Calculated properties

With HSE06, we obtain for the (011) surface of Ba3Ge2B6O16 (space group P-1) (ending in half a plane of Ba over B, from the bulk band edges) a surface IP of 6.10 eV.

Calculations on Rb2MgNp2Se6 (space group C2/m, monoclinic) with r2SCAN+rVV10 shifted to the HSE06 gap yield a RI (λ = 589 nm, ⊥ ab plane) of 2.21, a refractive index n along [010] at λ = 589 nm of 2.51 and a refractive index n along [100] at λ = 589 nm of 2.51.

Calculations on the RhSbO4(110) surface (space group I41md, tetragonal) (terminated by 2 O, with RhSb beneath) with r2SCAN yield a surface energy γ of 1.58 J m⁻².

Calculations on Re_{In} in O-In-Ga-Zn glass (14.3 at.% In, 14.3 at.% Ga and 14.3 at.% Zn, balance O) (mean value for the sites sampled) with HSE06 (remark: this method failed its lab check; a learned potential made the glass; only 1 of 6 sites gave a value) yield a U_eff (q = 0) of -0.40 eV.

Calculations on Ba3P2Se8 (space group P-3m1, trigonal) with r2SCAN+rVV10 yield a distance to the convex hull of 29 meV/atom, a cohesive energy per atom of 4.01 eV per atom and a ρ_calc of 4.88 g cm⁻³.

With r2SCAN, we obtain for KCu2H3S2O10 (space group C2/m) an electron mass parallel to the b-axis of 16 m_e.

With r2SCAN, we obtain for the GdCu4In(110) surface (space group F-43m, cubic) (terminated by 2 Cu, with GdCu2In beneath) a vacuum work function of 4.30 eV.

With PBEsol, we obtain for InAl7As8 (space group Pmm2) a ΔEf of -0.40 eV per atom.

With B1WC, we obtain for delafossite AgAlO2 (space group R-3m, rhombohedral) (+0.8% biaxial strain parallel to (10-10)) (remark: doubtful: the k-points may have missed a band edge, or a crossing of bands) a calculated min. direct gap of 4.341 eV.

With HSE06+SOC, we obtain for electrons in K2Al2O3F2 (space group C2/m) a maximum power factor divided by relaxation time at room temperature of 2.9 ×10¹⁰ W/(m K² s), a maximum power factor divided by relaxation time at 600 K of 8.2 ×10¹⁰ W/(m K² s) and a maximum power factor divided by relaxation time at 900 K of 15 ×10¹⁰ W/(m K² s).

Calculations on Sc2MnAl3 (space group R-3m, rhombohedral) with r2SCAN yield a bulk modulus of 90 GPa.

Calculations on Rb2Sn2S5 (space group C2/c, monoclinic) with r2SCAN+rVV10 yield a V/N of 27.5 Å³ per atom.

With r2SCAN, we obtain for FePd6Ag (space group P4/mmm, tetragonal) an orbital-resolved DOS at EF for Fe 3d (eV⁻¹ per Fe atom) of 0.59, an orbital-resolved DOS at EF for Pd 4d (eV⁻¹ per Pd atom) of 0.79 and an orbital-resolved DOS at EF for Ag 4d (eV⁻¹ per Ag atom) of 0.11.

Calculations on Tl4Dy3BiS8 (space group R-3m, rhombohedral) with r2SCAN+rVV10 shifted to the HSE06 gap (remark: 4f levels left out) yield a calculated absorption edge offset above Eg of 0.79 eV, an energy at which direct absorption first reaches 10 per micrometre of 2.92 eV, an α at 589 nm (direct transitions only) of 0.00 per μm and a limiting efficiency of a 0.5-micrometre-thick solar cell based on the direct absorption spectrum of 9.4 %.

Calculations on the tetragonal Ru2Ge3(001) surface (terminated by half a layer of Ru, with 2 Ge beneath, from the bulk band edges) with HSE06 yield a surface IP of 3.90 eV.

Calculations on C8H10KNO6S (space group P-1) with r2SCAN+rVV10 yield a Pugh's ratio B/G of 2.54, a longitudinal wave velocity of 4.04 km/s, a transverse elastic wave velocity vt of 2.06 km/s, a mean sound velocity vm of 2.30 km/s, a TD of 318 K and a κph,min of 0.98 W/(m·K).